{"formula": "scandium monoxide (ScO)", "sg": "Pmmn", "xc": "r2SCAN, harmonic, at constant volume", "harmonic heat capacity at 298 K by r2SCAN [J/(mol K)]": 40.4}
{"formula": "ScPd₂Au", "sg": "P4/mmm", "xc": "r²SCAN", "energy above hull [meV/atom]": 0.0, "cohesive energy [eV/atom]": 4.78, "states at Fermi level [per eV per atom]": 0.19, "unenhanced Sommerfeld coefficient [mJ/(mol K²)]": 1.76, "density [g/cm³]": 11.63, "formation energy with spin-orbit coupling [eV/atom]": -0.877}
{"formula": "31.2Nb₂O₅-61.1HfO₂-7.6Ta₂O₅ glass (mol%)", "xc": "r2SCAN+rVV10", "remark": "a learned potential made the glass", "vibrational entropy at 300 K [k_B per atom]": 2.36, "zero-point energy [meV/atom]": 70.8}
{"formula": "Y4AsSe3", "sg": "Cmmm", "xc": "r²SCAN", "energy above hull [meV/atom]": 0.0, "cohesive energy [eV/atom]": 5.37, "states at Fermi level [per eV per atom]": 0.42, "unenhanced Sommerfeld coefficient [mJ/(mol K²)]": 7.92, "density [g/cm³]": 5.73}
{"formula": "YCo₄Ga", "sg": "F4̄3m", "xc": "r²SCAN", "energy above hull [meV/atom]": 153, "cohesive energy [eV/atom]": 4.41, "states at Fermi level [per eV per atom]": 1.15, "unenhanced Sommerfeld coefficient [mJ/(mol K²)]": 16.20, "density [g/cm³]": 7.79}
{"formula": "MgSb", "sg": "Pbca", "xc": "r2SCAN+rVV10", "isochoric heat capacity (50 K) [J/(mol K)]": 17.8, "isochoric heat capacity (100 K) [J/(mol K)]": 33.2, "isochoric heat capacity (200 K) [J/(mol K)]": 44.2, "isochoric heat capacity (298 K) [J/(mol K)]": 47.2, "isochoric heat capacity (600 K) [J/(mol K)]": 49.2, "isochoric heat capacity (1000 K) [J/(mol K)]": 49.6}
{"formula": "alpha-RhBi₄", "xc": "r2SCAN+rVV10", "energy above hull [meV/atom]": 5, "cohesive energy [eV/atom]": 3.34, "states at Fermi level [per eV per atom]": 0.27, "unenhanced Sommerfeld coefficient [mJ/(mol K²)]": 3.20, "density [g/cm³]": 11.05, "formation energy with spin-orbit coupling [eV/atom]": -0.094, "measured": "density 11 g/cm³ (α, X-ray)"}
{"formula": "SrAg₂InSn", "sg": "Imm2", "xc": "r²SCAN", "energy above hull [meV/atom]": 39, "cohesive energy [eV/atom]": 2.99, "states at Fermi level [per eV per atom]": 0.40, "unenhanced Sommerfeld coefficient [mJ/(mol K²)]": 4.75, "density [g/cm³]": 6.96, "formation energy with spin-orbit coupling [eV/atom]": -0.355}
{"formula": "TiTaTe₄", "sg": "P3̄m1", "xc": "PBEsol+DMFT at 600 K with a fixed double counting", "magnetic ions' share of the states at the poorer edge of the gap by DMFT, taken as 0 if there is no gap or a wide band sets it [%]": 0.00, "electronic heat capacity coefficient by DMFT [mJ/(mol K²)]": 10.2}
{"formula": "TiV₃Mn₄", "sg": "Pmmm", "xc": "r²SCAN", "energy above hull [meV/atom]": 8, "cohesive energy [eV/atom]": 4.15, "states at Fermi level [per eV per atom]": 0.51, "unenhanced Sommerfeld coefficient [mJ/(mol K²)]": 9.68, "density [g/cm³]": 6.60}
{"formula": "(110)-oriented Ti₃Au₅ surface", "sg": "P4/mmm", "case": "7.2 Å film", "xc": "PBEsol+DMFT", "electronic heat capacity coefficient γ [mJ/(mol K²)]": 55.888}
{"formula": "IrSi₂", "sg": "Fm3̄m", "xc": "r2SCAN, harmonic, at constant volume", "harmonic heat capacity at 298 K by r2SCAN [J/(mol K)]": 66.3}
{"formula": "VZrS₃Se", "sg": "Cm", "xc": "PBEsol+DMFT", "electronic heat capacity coefficient γ [mJ/(mol K²)]": 29.358}
{"formula": "La4RuAg", "sg": "C2/c", "xc": "r²SCAN", "energy above hull [meV/atom]": 80, "cohesive energy [eV/atom]": 4.35, "states at Fermi level [per eV per atom]": 1.04, "unenhanced Sommerfeld coefficient [mJ/(mol K²)]": 14.76, "density [g/cm³]": 6.43}
{"formula": "Sr₂Ti₂O₅", "sg": "C2/m", "xc": "r2SCAN+U", "energy above hull [meV/atom]": 72, "states at Fermi level [per eV per atom]": 0.11, "unenhanced Sommerfeld coefficient [mJ/(mol K²)]": 2.25, "density [g/cm³]": 4.76}
{"formula": "Hf₆CuZn₅", "sg": "Immm", "xc": "r²SCAN", "energy above hull [meV/atom]": 34, "cohesive energy [eV/atom]": 4.32, "states at Fermi level [per eV per atom]": 0.54, "unenhanced Sommerfeld coefficient [mJ/(mol K²)]": 15.4, "density [g/cm³]": 11.56, "formation energy with spin-orbit coupling [eV/atom]": -0.205}
{"formula": "CaAg2Ga", "sg": "Pnma", "xc": "r²SCAN", "energy above hull [meV/atom]": 20, "cohesive energy [eV/atom]": 2.99, "states at Fermi level [per eV per atom]": 0.31, "unenhanced Sommerfeld coefficient [mJ/(mol K²)]": 2.92, "density [g/cm³]": 6.52}
{"formula": "Co₂Cu₅Al", "sg": "Pmm2", "xc": "PBEsol+DMFT", "electronic heat capacity coefficient γ [mJ/(mol K²)]": 52.920}
{"formula": "Ti₅VCo₆", "sg": "Immm", "xc": "r²SCAN", "energy above hull [meV/atom]": 0.0, "cohesive energy [eV/atom]": 5.07, "states at Fermi level [per eV per atom]": 0.50, "unenhanced Sommerfeld coefficient [mJ/(mol K²)]": 14.3, "density [g/cm³]": 6.79}
{"formula": "MgCr₂O₆", "sg": "Amm2", "xc": "r2SCAN+U", "isochoric heat capacity (50 K) [J/(mol K)]": 25.2, "isochoric heat capacity (100 K) [J/(mol K)]": 59.4, "isochoric heat capacity (200 K) [J/(mol K)]": 118.8, "isochoric heat capacity (298 K) [J/(mol K)]": 155.7, "isochoric heat capacity (600 K) [J/(mol K)]": 200.7, "isochoric heat capacity (1000 K) [J/(mol K)]": 215.1}
{"formula": "chromium thiophosphate (CrPS4)", "sg": "C2/m", "xc": "r2SCAN+rVV10", "vibrational entropy (50 K) [J/(mol K)]": 10.2, "vibrational entropy (100 K) [J/(mol K)]": 37.2, "vibrational entropy (200 K) [J/(mol K)]": 94.8, "vibrational entropy (298 K) [J/(mol K)]": 141.0, "vibrational entropy (600 K) [J/(mol K)]": 235.8, "vibrational entropy (1000 K) [J/(mol K)]": 310.2}
{"formula": "titanium tin carbide MAX phase (Ti2SnC)", "sg": "P6₃/mmc", "xc": "r2SCAN, harmonic", "vibrational entropy at 298 K by r2SCAN [J/(mol K)]": 89.2, "highest phonon at Γ without the LO shift by r2SCAN [cm⁻¹]": 611, "most imaginary phonon (negative, or 0 if there is none) by r2SCAN [cm⁻¹]": 0, "lowest optical phonon at Γ (negative if imaginary) by r2SCAN [cm⁻¹]": 70, "mean phonon frequency by r2SCAN [cm⁻¹]": 306, "zero-point energy by r2SCAN [meV per atom]": 57.0}
{"formula": "Pa₂Os₃Si", "sg": "R3̄m", "xc": "r²SCAN", "energy above hull [meV/atom]": 22, "cohesive energy [eV/atom]": 7.52, "states at Fermi level [per eV per atom]": 1.00, "unenhanced Sommerfeld coefficient [mJ/(mol K²)]": 14.10, "density [g/cm³]": 16.9, "formation energy with spin-orbit coupling [eV/atom]": -0.585}
{"formula": "Y₆Sb₃PSe₂", "sg": "C2/m", "xc": "r2SCAN+rVV10", "energy above hull [meV/atom]": 35, "cohesive energy [eV/atom]": 5.33, "states at Fermi level [per eV per atom]": 0.30, "unenhanced Sommerfeld coefficient [mJ/(mol K²)]": 8.6, "density [g/cm³]": 5.71, "formation energy with spin-orbit coupling [eV/atom]": -1.711}
{"formula": "C₅H₆O₆U", "sg": "P2₁/c", "xc": "r2SCAN+rVV10", "isochoric heat capacity (50 K) [J/(mol K)]": 49, "isochoric heat capacity (100 K) [J/(mol K)]": 99, "isochoric heat capacity (200 K) [J/(mol K)]": 158, "isochoric heat capacity (298 K) [J/(mol K)]": 203, "isochoric heat capacity (600 K) [J/(mol K)]": 302, "isochoric heat capacity (1000 K) [J/(mol K)]": 367}
{"formula": "cobalt (Co)", "sg": "Fm3̄m", "xc": "r²SCAN", "vibrational entropy (50 K) [J/(mol K)]": 1.0, "vibrational entropy (100 K) [J/(mol K)]": 6.1, "vibrational entropy (200 K) [J/(mol K)]": 17.9, "vibrational entropy (298 K) [J/(mol K)]": 26.6, "vibrational entropy (600 K) [J/(mol K)]": 43.2, "vibrational entropy (1000 K) [J/(mol K)]": 55.8, "measured": "standard entropy 7.34 cal/(mol K) (β, fcc, 298 K)"}
{"formula": "B2 RhZr", "xc": "PBEsol+DMFT", "electronic heat capacity coefficient γ [mJ/(mol K²)]": 4.620}
{"formula": "PdAu₂Zn₆", "sg": "C2/m", "xc": "r²SCAN", "energy above hull [meV/atom]": 8, "cohesive energy [eV/atom]": 2.47, "states at Fermi level [per eV per atom]": 0.19, "unenhanced Sommerfeld coefficient [mJ/(mol K²)]": 4.14, "density [g/cm³]": 11.2, "formation energy with spin-orbit coupling [eV/atom]": -0.283}
{"formula": "Mg₂NiGe₂", "sg": "C2/m", "xc": "r²SCAN", "energy above hull [meV/atom]": 37, "cohesive energy [eV/atom]": 3.45, "states at Fermi level [per eV per atom]": 0.31, "unenhanced Sommerfeld coefficient [mJ/(mol K²)]": 3.60, "density [g/cm³]": 5.00}
{"formula": "Ba₆Ge₂NF", "sg": "Fm3̄m", "xc": "r2SCAN+rVV10", "energy above hull [meV/atom]": 48, "cohesive energy [eV/atom]": 3.90, "states at Fermi level [per eV per atom]": 0.02, "unenhanced Sommerfeld coefficient [mJ/(mol K²)]": 0.5, "density [g/cm³]": 5.29}
{"formula": "YFeRuP₂", "sg": "I4̄m2", "xc": "r²SCAN", "energy above hull [meV/atom]": 67, "cohesive energy [eV/atom]": 5.34, "states at Fermi level [per eV per atom]": 0.42, "unenhanced Sommerfeld coefficient [mJ/(mol K²)]": 5.00, "density [g/cm³]": 6.95}
{"formula": "Pt₇Cu₄", "sg": "P1", "xc": "r²SCAN", "energy above hull [meV/atom]": 50, "cohesive energy [eV/atom]": 5.14, "states at Fermi level [per eV per atom]": 1.00, "unenhanced Sommerfeld coefficient [mJ/(mol K²)]": 25.9, "density [g/cm³]": 17.36, "formation energy with spin-orbit coupling [eV/atom]": -0.105}